DFT results

crystal	symmetry	method	remark	net moment per formula unit [μB]
Fe2Pd4Ni5	C2/m, #12	r2SCAN+rVV10	another spin order may be lower	11.23
Cu2Co2PtNi	P4/mmm	r2SCAN+rVV10	another spin order may be lower	4.43